Calculated properties

LiPaNS (space group R-3m) by DFT (r2SCAN) -> unit cell volume (hexagonal axes) 399.1 Å³, number of atoms in the cell 24
Al2Cu (space group I41/amd) by DFT (PBEsol) -> unit cell volume (12 atoms) 177.4 Å³, volume per atom 14.78 Å³
Au3Ag8 (space group C2/m) by EAM (force field) -> unit cell volume (22 atoms) 369.8 Å³
half-Heusler ZrRuTe by DFT (LDA) -> unit cell volume 239.7 Å³, number of atoms in the cell 12, volume per atom 19.97 Å³
Rb4GaCl5 (space group I4) by r2SCAN+rVV10 -> unit cell volume (Z = 2) 665.0 Å³, volume per atom 33.25 Å³
Li3Al2 (space group R-3m) by DFT (r2SCAN) -> unit cell volume (hexagonal axes) 242.7 Å³, number of formula units Z 3
TiAgZn (space group P-6m2) by LAK -> unit cell volume 50.83 Å³, number of atoms in the cell 3
Co4W2Si3Ge (space group Amm2) by DFT (PBEsol) -> unit cell volume 247.1 Å³, number of formula units Z 2, volume per atom 12.35 Å³
gamma-TiAl (space group P4/mmm) by optB88-vdW -> unit cell volume 32.26 Å³, number of formula units Z 1
PdSe2 (space group Fd-3m) by HSE06+D3(BJ) -> unit cell volume 1035 Å³, number of formula units Z 16, volume per atom 21.56 Å³
Pd2Si (space group I4/mmm) by DFT (r2SCAN) -> unit cell volume (6 atoms) 91.86 Å³
Nb3Pd (space group Pm-3n) by mBEEF -> unit cell volume (8 atoms) 135.6 Å³
In13C2 (space group R-3m) by PET-OMat-S (machine-learned potential) -> unit cell volume (hexagonal axes) 1343 Å³, number of formula units Z 3, volume per atom 29.84 Å³
Ga3B3As4Sb2 (space group P3m1) by DFT (r2SCAN) -> unit cell volume (Z = 1) 236.8 Å³
Ca2CN (space group P-1) by DFT (r2SCAN) -> unit cell volume 151.0 Å³, number of atoms in the cell 8, volume per atom 18.88 Å³
ScFe6Ge4 (space group R-3m) by DFT (PBEsol) (remark: not the ground state) -> unit cell volume (hexagonal axes, 33 atoms) 416.7 Å³, volume per atom 12.63 Å³
As2O3 (space group Pc) by r2SCAN+rVV10 -> unit cell volume 161.0 Å³, number of atoms in the cell 10
ThMo2 (space group Fd-3m) by DFT (PBEsol) -> unit cell volume 479.5 Å³, number of atoms in the cell 24
Ag2TlAlS4 (space group I-4) by DFT (r2SCAN) -> unit cell volume (Z = 2) 373.4 Å³
ScAlTiO5 (space group P21/c) by DFT (r2SCAN) -> unit cell volume (32 atoms) 330.6 Å³
SrPt2GaAl (space group I-4m2) by rev-vdW-DF2 -> unit cell volume (Z = 2) 200.1 Å³, volume per atom 20.01 Å³
RbLiPbSe2 (space group C2/m) by r2SCAN+rVV10 -> unit cell volume 628.2 Å³, number of atoms in the cell 20, volume per atom 31.41 Å³
MgPd5Cd2 (space group I4/mmm) by DFT (r2SCAN) -> unit cell volume (16 atoms) 257.1 Å³, volume per atom 16.07 Å³
Mg2SSe (space group P-4m2) by PET-OMat-S (machine-learned potential) -> unit cell volume 99.90 Å³, number of formula units Z 1